Computed values

formula & space group & case & functional & remark & result \\
\hline
Bi$_3$GaS$_6$ & Cmc2$_1$ & bismuth self-interstitial & r2SCAN+rVV10 with HSE06 band edges & - & transition level (3+/+) above E$_v$ 1.46 eV; transition level (3+/+) below E$_c$ 0.68 eV \\
Cs$_5$Na$_{13}$(BO$_3$)$_6$ & P1 & - & r2SCAN meta-GGA & - & crystal density 3.67 g/cm3; cohesive energy of the solid 4.63 eV/atom \\
Ta$_9$VO$_{25}$ & I$\bar{4}$ & vanadium self-interstitial, at the allowed chemical potentials that minimize its formation energy & r2SCAN with HSE06 band edges & further charges may be stable & formation energy at the VBM for charge state +5 -9.57 eV; formation energy at the VBM for charge state +4 -8.90 eV; formation energy at the VBM for charge state +3 -6.99 eV; formation energy at the VBM for charge state +2 -3.63 eV; formation energy at the VBM for charge state +1 0.20 eV \\
Sc$_3$Bi$_2$As & Fddd & - & r2SCAN+rVV10 & - & V$_{zz}$(As) 0.95 ×10²¹ V/m²; arsenic electric field gradient (EFG) asymmetry parameter 0.61; magnitude of e²qQ/h at the As site 7.15 MHz; highest As NQR frequency 3.79 MHz \\